Task: estimate the r2SCAN shifted to the HSE06 gap result for ZrPuF7 (P2_1).
Answer: absorption threshold for vertical transitions at α = 1 μm⁻¹ 3.79 eV, computed absorption edge offset above Eg 0.18 eV, absorption threshold for vertical transitions at α = 10 μm⁻¹ 7.18 eV, direct optical absorption coefficient α at λ = 589 nm 0.00 per μm and photovoltaic efficiency limit of a 0.5 μm film from direct optical transitions 0.4 %

Q: What does r²SCAN give for ZnIrTiSc (F-43m)?
A: The ΔEf is -0.7 eV/atom.

Q: What does LDA give for rhombohedral NbKO3 (R3m)?
A: The electron effective mass m* is 0.52 mₑ.

Q: What does r²SCAN give for GaCu2CaS4 (I-42m)?
A: The 3d-projected electron count per Cu site in the occupied bands is 9.6, the copper 3d band centre (filled states only, Fermi level at zero) is -2.43 eV, the 4s-projected electron count per Ga site in the occupied bands is 1.0, the gallium 4s band centre (filled states only, Fermi level at zero) is -8.65 eV, the 4p-projected electron count per Ga site in the occupied bands is 1.8 and the 3p-projected electron count per S site in the occupied bands is 4.9.

Task: estimate the r2SCAN with HSE06 band edges result for a missing Be atom (VBe) in BeZn4S5 (I-4m2) (in the growth environment that most promotes this defect).
Answer: E_f(q = +4, EF = E_VBM) 2.24 eV, E_f(q = +2, EF = E_VBM) 1.49 eV, E_f(q = 0, EF = E_VBM) 2.62 eV, E_f(q = -1, EF = E_VBM) 2.88 eV and E_f(q = -2, EF = E_VBM) 4.08 eV

Q: What does r2SCAN+rVV10 give for RhTe2S6 (C2/m)?
A: The C_abs/V of a small sphere in water (400–700 nm) is 5.3 μm²/μm³ and the C_abs/V of a small sphere in water (700–1350 nm) is 2.6 μm²/μm³.

Q: What does r²SCAN give for ZnBaOSe (P6_3mc)?
A: The me* (∥ ab) is 0.18 mₑ and the electron effective mass along the c axis is 0.69 mₑ.

Q: What does r²SCAN give for Pd2CoTi3 (P4/mmm)?
A: The perceptual lightness L* is 72, the CIELAB a* is 5, the colour coordinate b* is -1 and the CIELAB chroma is 6.